Simulation summary

compound & symmetry & system & functional & result \\
\hline
Nb$_{2}$O$_{2}$IBr$_{3}$ & P1 & under uniaxial strain of +3% in the [010] direction, other dimensions fixed & r2SCAN+D3(BJ) & lowest ω$_{opt}$(Γ) (< 0 if imaginary) 62.87 cm⁻¹ \\
CrB$_{4}$ & Immm & under uniaxial strain of +1.6% in the [100] direction, other dimensions fixed & MACE-MPA-0 (machine-learned potential) & lowest ω$_{opt}$(Γ) (< 0 if imaginary) 360.0 cm⁻¹ \\
Ge5Si7 & P3m1 & - & PET-OMAD-S (machine-learned potential) & lowest ω$_{opt}$(Γ) (< 0 if imaginary) 45.38 cm⁻¹; average lattice thermal conductivity at 300 K 38.70 W/(m K); phonon thermal conductivity perpendicular to the c-axis at 300 K 44.78 W/(m K); c-axis κ$_{lat}$ at 300 K 26.52 W/(m K); direction-averaged lattice contribution to the thermal conductivity at 300 K with every element isotopically pure 44.08 W/(m K) \\
Li$_{3}$LaSb$_{2}$ & P-3m1 & - & DFT (LDA) & lowest ω$_{opt}$(Γ) (< 0 if imaginary) 88.72 cm⁻¹ \\
CaAlF$_{6}$ & Fm-3m & - & DFT (LDA) & lowest ω$_{opt}$(Γ) (< 0 if imaginary) 42.98 cm⁻¹ \\
Al$_{4}$N$_{3}$As & P3m1 & at 3 gigapascals & DFT (r2SCAN) & lowest ω$_{opt}$(Γ) (< 0 if imaginary) 25.57 cm⁻¹ \\
LiCaRuGa$_{3}$ & R3m & +0.75% (0001) biaxial strain & PET-OMAD-S (machine-learned potential) & lowest ω$_{opt}$(Γ) (< 0 if imaginary) 102.9 cm⁻¹ \\
Be$_{2}$Hg$_{2}$ZnS$_{5}$ & I-4m2 & -3.6% strain applied along the [110] axis & DFT-PBEsol & lowest ω$_{opt}$(Γ) (< 0 if imaginary) 21.46 cm⁻¹ \\
ScAl2B2N5 & Imm2 & on the lattice of GaAl2B2N5 & PET-OMat-S (machine-learned potential) & lowest ω$_{opt}$(Γ) (< 0 if imaginary) 148.7 cm⁻¹ \\
YCuOSe & P4/nmm & - & DFT-PBEsol & lowest ω$_{opt}$(Γ) (< 0 if imaginary) 57.43 cm⁻¹; ⟨ε$_{∞}$⟩ 8.357; directionally averaged long-wavelength refractive index 2.891 \\
Zr3IrNi2Zn3 & P-62m & - & DFT-PBEsol & lowest ω$_{opt}$(Γ) (< 0 if imaginary) 98.99 cm⁻¹; phonon contribution to the basal-plane electrical resistivity at 300 K 56.68 μΩ·cm; phonon-induced electrical resistivity in the c direction at 300 K 54.31 μΩ·cm; electron-phonon coupling strength λ 0.547; mean free path of electrons at 300 K 3.037 nm \\
Hf$_{3}$TaO & Pm-3m & +4.5% strain applied along the [110] axis & hybrid DFT (HSE06) & lowest ω$_{opt}$(Γ) (< 0 if imaginary) 90.06 cm⁻¹ \\